Calculated properties

Compound & Symmetry & Theory & Result \\
\hline
β-tin Si & I41/amd & PBEsol & volume of the unit cell (4 atoms) 60.15 Å³ \\
Ba2H3NO6 & P-62m & MACE-MPA-0 (machine-learned potential) & volume of the unit cell 165.8 Å³; number of formula units Z 1 \\
BaBiSe2F & P4/nmm & HSE06 & volume of the unit cell 271.5 Å³; number of atoms in the cell 10 \\
Ga2Al6P7N & Cm & PBE & volume of the unit cell (Z = 2) 618.0 Å³; volume per atom 19.31 Å³ \\
W2CoNi2Si4 & P3m1 & r²SCAN & volume of the unit cell (9 atoms) 124.9 Å³ \\
thortveitite-type indium pyrosilicate & - & r²SCAN & volume of the unit cell 263.7 Å³; number of atoms in the cell 22 \\
In2H2O2SeS & Pm & SevenNet-0 (machine-learned potential) & volume of the unit cell 136.1 Å³; number of atoms in the cell 8 \\
GeSb4Se7 & P-3m1 & rev-vdW-DF2 & volume of the unit cell 315.1 Å³; number of atoms in the cell 12 \\
delta′-niobium(III) nitride & P6_3/mmc & PBEsol & volume of the unit cell 41.49 Å³; number of formula units Z 2; volume per atom 10.37 Å³ \\
Mg2Ge2PSb3 & C2 & HSE06 & volume of the unit cell 458.4 Å³; number of formula units Z 2 \\
Sr3Sb2O8 & R-3m & PBEsol & volume of the unit cell (hexagonal axes, Z = 3) 607.6 Å³; volume per atom 15.58 Å³ \\
NbOBrF & Imm2 & r²SCAN+rVV10 & volume of the unit cell (16 atoms) 292.8 Å³ \\
VCu2AgSe4 & P-42m & r²SCAN & volume of the unit cell (Z = 1) 193.0 Å³ \\
caesium silver indium chloride double perovskite & Fm-3m & PBEsol & volume of the unit cell (Z = 4) 1119 Å³; volume per atom 27.97 Å³ \\
InCuZr6 & Pm-3 & r²SCAN & volume of the unit cell 169.8 Å³; number of atoms in the cell 8; volume per atom 21.22 Å³ \\
Pb2AsTaO6 & Fm-3m & PET-MAD-S 1.6 (machine-learned potential) & volume of the unit cell 547.4 Å³; number of formula units Z 4 \\